{"compound": "LiAg₂NbSe₄", "space_group": "P4̄2m, no. 111", "system": "neutral Se-on-Nb antisite (Se_Nb), 32-atom supercell", "method": "DFT-r2SCAN", "calculated widest band gap in the vicinity of the Fermi level [eV]": 1.470, "calculated highest occupied to lowest unoccupied eigenvalue gap [eV]": 0.000}
{"compound": "La₂CoSnO₆", "space_group": "P2₁/c, no. 14", "method": "r2SCAN+U", "AFM–PM transition temperature T_N [K]": 6.3, "mean-field ordering temperature [K]": 12, "Θ_CW [K]": -25, "magnon band width [meV]": 3.3, "max. magnon speed [km s⁻¹]": 2.0}
{"compound": "TbDyO₂Se", "space_group": "P3m1, no. 156", "method": "r2SCAN shifted to the HSE06 gap", "remark": "4f levels left out", "energy at which direct absorption first reaches 1 per micrometre [eV]": 4.12, "calculated onset energy in excess of the band gap E_g [eV]": 1.00, "energy at which direct absorption first reaches 10 per micrometre [eV]": 4.82, "α_dir(589 nm) [per μm]": 0.00, "η_max of an ideal 0.5 μm thick solar cell (direct transitions only) [%]": 0.1}
{"compound": "(H3O)In(HPO3)2", "space_group": "P63mc", "method": "r2SCAN+rVV10", "distance between the nearest hydrogen and oxygen atoms [Å]": 0.99, "distance between the nearest hydrogen and phosphorus atoms [Å]": 1.39, "distance between the nearest phosphorus and oxygen atoms [Å]": 1.52, "distance between the nearest indium and oxygen atoms [Å]": 2.08}
{"compound": "Mg₂(SeO₃)F₂", "space_group": "Pnma, no. 62", "system": "vacancy on the F sublattice (V_F)", "method": "DD-RSH-CAM", "remark": "further charges may be stable", "charge-state transition level (+/0) referenced to the VBM [eV]": 6.57, "charge-state transition level (+/0) under the CBM [eV]": 2.56, "charge-state transition level (0/-) referenced to the VBM [eV]": 7.17, "charge-state transition level (0/-) under the CBM [eV]": 1.96}
{"compound": "Pd2B", "space_group": "Pnnm", "system": "(010) surface, ending in Pd over B", "method": "DFT-r2SCAN", "work function Φ [eV]": 4.50}
{"compound": "WC-type WN", "system": "dilute substitutional O impurity at the N site (O_N)", "method": "DFT-r2SCAN", "solution energy E_sol at solute saturation [eV]": 2.05, "solute-induced volume change [Å³ per solute atom]": 2.3}
{"compound": "KTl2TaSe4", "space_group": "I-42m", "method": "r2SCAN+rVV10", "energy above hull (E_hull) [meV atom⁻¹]": 0.0, "cohesive energy (E_coh) [eV/atom]": 3.99, "density [g/cc]": 6.39, "formation energy with SOC [eV/atom]": -0.855}